crystal  space group  system  theory  remark  result  experiment
VWZr2C4(11-20)  R3m, no. 160  7.9 Å slab  HSE12s  -  calculated band-gap energy 0.0 eV  -
Tl2BaRuF8  P2/m  -  r²SCAN  -  energy above the convex hull 68 meV per atom; cohesive energy 4.16 eV per atom; density 5.95 g/cc; formation energy per atom including spin-orbit coupling -2.498 eV per atom  -
Ga2PdNi5  Pbam, no. 55  -  r²SCAN  -  magnetization 0.23 T; spin polarization ratio at the Fermi level -61 %  -
ScNiCaO4  P21/c, no. 14  -  r2SCAN+U  -  density 4.36 g/cc; decomposition energy (negative if stable) 51 meV per atom  -
monoclinic zirconia  -  Sb(i) migration, net charge +5  RPA+ on HSE06's orbitals  r2SCAN's barrier changed by -0.31 eV from the smaller supercell to the larger, so it may not be converged in the cell's size; r2SCAN's value in the smaller cell, where this and the later corrections are taken, differs from the larger cell's by 0.32 eV; In earlier runs, with structures that HSE06 relaxed itself, its barrier was 2.37 eV, so r2SCAN's may not suit this or the later methods; this method missed its lab check  diffusion barrier along [1 0 1] 2.42 eV  -
TiAl4O8  C2/m, no. 12  T = 300 K  r²SCAN  -  median mean free path of heat-carrying phonons 34 nm; median speed of heat-carrying phonons 4.9 km s⁻¹; κ-weighted median phonon relaxation time 7.1 ps  -
Al4W3  I4/mmm, no. 139  -  r²SCAN  -  R(450 nm) 45 %; R(550 nm) 38 %; R(633 nm) 41 %; R(650 nm) 40 %  -
PbAgICl2  P21/m, no. 11  -  r2SCAN shifted to the HSE06 gap + spin-orbit coupling  -  calculated E_onset − Eg 0.09 eV; photon energy at which the direct absorption coefficient reaches 10 μm⁻¹ 3.48 eV; direct optical absorption coefficient α at λ = 589 nm 0.00 per μm; ideal solar conversion efficiency of a 0.5 micron thick PV cell without phonon-assisted absorption 10.8 %  -
1T-ZrS2  P-3m1  F on S's site, in the growth that favours it most  r2SCAN+rVV10 with HSE06 band edges  further charges may be stable  energy of formation for net charge +1 with the electron chemical potential at the VBM -0.59 eV; energy of formation for net charge 0 with the electron chemical potential at the VBM 1.07 eV  -
monoclinic thulium oxide  -  -  r2SCAN shifted to the HSE06 gap  -  static refractive index n(0) 1.94; high-frequency dielectric constant 3.76; index of refraction at 589 nm 1.97; optical birefringence (λ → ∞) 0.038; birefringence (λ = 589 nm) 0.040; reciprocal dispersive power 50  refractive index = 2.015 (B, at 589 nm)
GaNiTlO4  Imma, no. 74  -  r2SCAN+U  -  nearest-neighbour bond length d(Ga–O) 1.88 Å; nearest-neighbour bond length d(Ni–O) 2.07 Å; nearest-neighbour bond length d(Tl–O) 2.23 Å  -
orthorhombic dicalcium silicide  -  yttrium substituting for calcium (YCa), 4c site at fractional coordinates (0.15, 0.25, 0.58), growth optimized for forming this defect  r2SCAN with HSE06 band edges  further charges may be stable  energy of formation for net charge +1 with the electron chemical potential at the VBM -0.39 eV; energy of formation for net charge 0 with the electron chemical potential at the VBM 0.31 eV  -